Simulation summary

* C<sub>20</sub>H<sub>18</sub>CdN<sub>8</sub>O<sub>10</sub> (P-1): r2SCAN+rVV10 number of electrons in occupied 2p states per N atom 3.6, N 2p-band center vs. VBM (occupied states) -4.11 eV, number of electrons in occupied 1s states per H atom 0.5, H 1s-band center vs. VBM (occupied states) -6.27 eV
* WSeS (P-6m2), rhenium substituting for tungsten (Re<sub>W</sub>), 1d position, fractional coordinates 1/3, 2/3, 0.5, growth conditions that best promote this defect: r2SCAN+rVV10 with HSE06 band edges defect formation energy at mid-gap 0.32 eV
* Cu<sub>3</sub>Zn<sub>4</sub> (P6<sub>3</sub>/m): r2SCAN meta-GGA N_3d(E<sub>F</sub>) of Cu in states/(eV·Cu atom) 0.085, N_3d(E<sub>F</sub>) of Zn in states/(eV·Zn atom) 0.007
* Hf<sub>2</sub>FeCoIr<sub>2</sub>In<sub>2</sub> (P-4m2): r2SCAN meta-GGA E<sub>hull</sub> 105 meV/atom, atomization energy per atom 5.64 eV per atom, mass per unit volume 13.72 g/cm3
* Au(001) deposited on scheelite-structured CaMoO<sub>4</sub>(001): r2SCAN+rVV10 (remark: this method failed a lab check: a work of adhesion's change between two substrates) work of separation 0.48 J/m^2, W<sub>adh</sub> (upper limit 2 × metal surface energy) 0.48 J/m^2, equilibrium wetting angle θ<sub>eq</sub> 131 deg
* RbTiCl5 (Imm2): r2SCAN+rVV10 energy spacing of the two uppermost valence bands 0.21 eV
* Sr<sub>5</sub>Ca<sub>3</sub>Te<sub>8</sub> (R-3m), temperature: 300 K: r2SCAN+rVV10 frequency below which phonons contribute 50% of κ<sub>L</sub> in 100 nm grains 58 cm-1, frequency below which phonons contribute 90% of κ<sub>L</sub> in 100 nm grains 95 cm-1
* NiNbO<sub>4</sub> (I4<sub>1</sub>md): r2SCAN+U shifted to the HSE06 gap computed optical absorption onset relative to E<sub>g</sub> 0.01 eV, photon energy hν at the 10 per micron onset of direct absorption 2.20 eV, direct absorption coefficient at 589 nm 0.00 per μm, maximum theoretical PV efficiency for a 0.5-micrometer-thick absorber (direct absorption only) 19.5 %
* Cs<sub>3</sub>(HSeO<sub>4</sub>)(SeO<sub>4</sub>) (P2<sub>1</sub>/m): r2SCAN+SOC spin splitting ΔE<sub>VB</sub> 0.00 meV, VB spin-splitting coefficient α 0.00 eV Å, conduction-electron spin splitting 0.00 meV, CB spin-splitting coefficient α 0.00 eV Å
* Sc<sub>8</sub>Fe<sub>2</sub>Pd (C2/m): r2SCAN meta-GGA plasma frequency ω<sub>p</sub> 1.33 eV, √⟨v_F²⟩ 1.47 ×10⁵ m/s, figure of merit ρ<sub>0λ</sub> 43.8 ×10⁻¹⁶ Ω m², lowest Drude plasma frequency 1.26 eV, maximum plasma frequency 1.42 eV, ρλ along the most favorable axis 39.2 ×10⁻¹⁶ Ω m²
* TaMn2Pt9 (P4/mmm): r2SCAN meta-GGA largest atom-resolved magnetic moment 4.15 μ_B, volume magnetization μ<sub>0M</sub> 0.63 T, magnitude of the spin polarisation of the Fermi-level density of states 21 %, min(E<sub>non</sub>-FM) − E<sub>FM</sub> 5 meV per magnetic atom
* BaSrMgP<sub>2</sub> (Cmc2<sub>1</sub>): HSE06+SOC intrinsic electrical conductivity divided by the relaxation time at 900 K 8.2e-05 ×10¹⁸ per Ω m s
* Li<sub>4</sub>PtHfO<sub>6</sub> (C2): HSE06 hybrid DFT computed bandgap 4.08 eV
* Y<sub>6</sub>ZnS<sub>4</sub> (Cmcm): r2SCAN meta-GGA enthalpy of formation -1.75 eV per atom
* Ba<sub>3</sub>Bi<sub>2</sub>(PO<sub>4</sub>)<sub>4</sub> (C2/c): r2SCAN meta-GGA frequency ω of the strongest infrared-active mode 879 cm-1, IR intensity of the most intense mode 2210 km/mol, combined IR intensity of all vibrational modes 17256 km/mol, highest LO frequency of the IR-active modes 1183 cm-1
* Ru5Rh4 (I4/mmm): r2SCAN+rVV10 volume per atom 13.5 A^3/atom